Computed values

At the MACE-MPA-0 (machine-learned potential) level, Pt<sub>4</sub>NiAg (P4/mmm) shows a conventional cell volume (6 atoms) of 91.46 Å³.

According to PBEsol, W<sub>2</sub>Mo<sub>3</sub> (C2/m) has a cell volume V of 155.0 Å³ and a number of formula units Z of 2.

According to PBEsol, YTiIr2 (P4/mmm) has a cell volume V (4 atoms) of 67.38 Å³ and a volume per atom of 16.85 Å³.

According to r2SCAN, BaAg4Se3 (Cmcm) has a volume of the conventional unit cell (Z = 4) of 774.5 Å³.

At the r2SCAN level, Rh<sub>2</sub>IrSb (I4/mmm) shows a conventional cell volume of 122.3 Å³ and a number of formula units Z of 2.

At the r2SCAN+SOC level, ZrNiSi<sub>2</sub> (P4/nmm) shows a conventional cell volume (8 atoms) of 121.5 Å³ and a volume per atom of 15.19 Å³.

According to PBEsol, V<sub>8</sub>Ir (I4/mmm) has a volume of the unit cell of 233.3 Å³, a number of atoms in the cell of 18 and a volume per atom of 12.96 Å³.

At the r2SCAN+rVV10 level, AuSO4 (Pbca) shows a unit cell volume (Z = 8) of 691.7 Å³.

According to r2SCAN, CsRbRhCl<sub>4</sub>Br<sub>2</sub> (I-4m2) has a unit cell volume of 538.4 Å³ and a number of atoms in the cell of 18.

According to LDA, Y3InAlN5 (R3m) has a cell volume V (hexagonal axes, 30 atoms) of 373.7 Å³.

At the r2SCANh level, Mg7Al2O10 (P2/m) shows a cell volume of 700.0 Å³ and a number of formula units Z of 4.

According to PET-OMAD-S (machine-learned potential), CdAl2SnSb4 (Cm) has a unit-cell volume (Z = 2) of 504.0 Å³.

According to rev-vdW-DF2, NbSn<sub>4</sub>S<sub>8</sub>Se<sub>2</sub> (P3m1) has a unit cell volume (Z = 1) of 342.7 Å³ and a volume per atom of 22.85 Å³.

At the r2SCAN+D3(BJ)-ATM level, V<sub>2</sub>AlC MAX phase (P6<sub>3</sub>/mmc) shows a unit-cell volume (8 atoms) of 93.69 Å³.

According to PBE, CsCu4Au6 (P4/mmm) has a cell volume V (11 atoms) of 219.4 Å³.

At the PBEsol level, Ge<sub>2</sub>Si (C2) shows a volume of the conventional unit cell of 467.1 Å³ and a number of atoms in the cell of 24.

At the r2SCAN level, KAsF<sub>6</sub> (R-3) shows a conventional cell volume (hexagonal axes) of 331.3 Å³ and a number of formula units Z of 3.

At the rSCAN level, Ti3Nb3Al2C4 (P-3m1) shows a cell volume V of 157.6 Å³, a number of atoms in the cell of 12 and a volume per atom of 13.13 Å³.

According to r2SCAN, BaMg<sub>2</sub>Au<sub>2</sub> (I4/mmm) has a cell volume V (Z = 2) of 252.5 Å³.

According to r2SCAN+D4, ZnSbO<sub>2</sub>Br (Cmcm) has a volume of the unit cell (Z = 4) of 448.6 Å³.

According to r2SCAN+rVV10, TiOSe (Pmmn) has a unit cell volume of 103.0 Å³ and a number of formula units Z of 2.

According to LDA, Y<sub>2</sub>Cu<sub>3</sub>Ga<sub>2</sub> (C2/m) has a unit cell volume (14 atoms) of 234.1 Å³.

At the r2SCAN level, Ba<sub>24</sub>NiSn<sub>7</sub>O<sub>40</sub> (I-4) shows a volume of the conventional unit cell of 2714 Å³ and a number of formula units Z of 2.

According to PET-OMat-S (machine-learned potential), TaV<sub>2</sub>Nb<sub>2</sub>Si<sub>10</sub> (I4/mmm) has a unit-cell volume (30 atoms) of 421.6 Å³.